DFT results

* Ag$_{4}$PbBi$_{2}$CdCr$_{16}$O$_{56}$ [I4]: HSE06 calculated energy band gap 1.69 eV
* LiAgMgCl$_{4}$ [Imma]: HSE06 calculated minimum direct energy gap 4.80 eV, calculated energy gap including spin-orbit interaction 4.74 eV
* wurtzite gallium nitride, complex of a native N interstitial and a substitutional S impurity at the N site (N$_{\mathrm{i}}$–S$_{\mathrm{N}}$): HSE06 (remark: S_N–N_i(+4) has rearranged away from the named sites; S_N–N_i(+4) may not be converged) net spin magnetic moment m$_{s}$ at defect charge +4 0 μB
* Ag$_{2}$Zn$_{6}$Ga$_{3}$ [P$\bar{1}$]: r²SCAN interband ε$_{2}$ at 0.5 eV 150, interband ε$_{2}$ at 0.75 eV 104, interband ε$_{2}$ at 1 eV 68, interband ε$_{2}$ at 1.25 eV 46, interband ε$_{2}$ at 1.5 eV 37, interband ε$_{2}$ at 2 eV 25
* YTaIr$_{2}$Sb$_{2}$ [Pmn2$_{1}$]: LDA calculated energy band gap 0.82 eV
* LaMg2Cu2 [C2/m]: r²SCAN La 5d orbital occupancy per atom 2.7, normalized first moment of the occupied La 5d projected density of states about E$_{F}$ -1.92 eV, La 4f orbital occupancy per atom 0.2, normalized first moment of the occupied La 4f projected density of states about E$_{F}$ -1.60 eV, Cu 3d orbital occupancy per atom 9.8, normalized first moment of the occupied Cu 3d projected density of states about E$_{F}$ -3.30 eV
* delafossite silver ferrite [R$\bar{3}$m]: r2SCAN+U ∂E$_{g}$/∂p -6.4 meV/GPa, calculated change in band gap per unit volumetric strain 0.92 eV, d ln μ/d ln V of the magnetic moment μ 0.06, bulk modulus B 143 GPa
* Ni3Sn-type LaAl3 [P63/mmc]: r²SCAN interband ε$_{2}$ at 0.5 eV 31, interband ε$_{2}$ at 0.75 eV 33, interband ε$_{2}$ at 1 eV 41, interband ε$_{2}$ at 1.25 eV 35, interband ε$_{2}$ at 1.5 eV 38, interband ε$_{2}$ at 2 eV 30